Calculated properties

Within MS2, SnPbSeTe (P4/mmm) is found to have a cell volume of 120.4 Å³ and a number of formula units Z of 1.
CdTaF7 (Imma) was studied in r2SCAN meta-GGA, where its unit cell volume equals 667.4 Å³ and its number of atoms in the cell equals 36.
KLi2Bi (Pmmn) was studied in PBEsol+D3, where its unit cell volume (Z = 2) equals 217.6 Å³.
FeNiSb6 (C2/m) was studied in r2SCAN meta-GGA, where its cell volume (32 atoms) equals 753.0 Å³.
antiperovskite Y3InC was studied in optB88-vdW, where its conventional cell volume equals 117.9 Å³ and its number of atoms in the cell equals 5.
Ru2IrO7 (P4_2/mmc) was studied in r²SCAN+rVV10, where its unit cell volume (20 atoms) equals 218.0 Å³ and its volume per atom equals 10.90 Å³.
Mo2TiTe6 (R-3) was studied in rVV10, where its conventional cell volume (hexagonal axes, Z = 3) equals 729.2 Å³ and its volume per atom equals 27.01 Å³.
YbRu4B4 (I4_1/acd) was studied in r2SCAN meta-GGA, where its unit cell volume equals 825.8 Å³ and its number of atoms in the cell equals 72.
ZnZrNb2O8 (P2) was studied in r2SCAN meta-GGA, where its volume of the unit cell (Z = 1) equals 139.8 Å³.
Within r²SCAN+D3(BJ), ZrW2Se8 (P-3m1) is found to have a cell volume of 318.1 Å³ and a number of atoms in the cell of 11.
CuSbCl2I2 (P3m1) was studied in DFT-LDA, where its unit cell volume equals 158.7 Å³ and its number of atoms in the cell equals 6.
Within DFT (PBE), BeCd2S2Se (P3m1) is found to have a volume of the unit cell of 138.5 Å³ and a number of atoms in the cell of 6.
RbZr2HTe2 (P4/mmm) was studied in r2SCAN meta-GGA, where its volume of the conventional unit cell equals 160.9 Å³ and its number of formula units Z equals 1.
EuNdSi9 (Pmmn) was studied in PBE+U, where its cell volume (Z = 2) equals 428.1 Å³ and its volume per atom equals 19.46 Å³.
Within DFT (PBEsol), AcCuTeO6 (P312) is found to have a unit cell volume (Z = 1) of 124.6 Å³ and a volume per atom of 13.84 Å³.
Within HSEsol, Cs2PdI3Cl3 (R3m) is found to have a unit cell volume (hexagonal axes, 27 atoms) of 962.3 Å³.